Ba2Y2LiAg3 (space group I4mm) | SOGGA11 | volume of the unit cell: 498.3 Å³ | number of atoms in the cell: 16